Calculated properties

Task: estimate the r2SCAN result for GaFeMn (P6$_3$/mmc, no. 194).
Answer: magnetisation 1.73 T and spin polarisation at Fermi level -16 %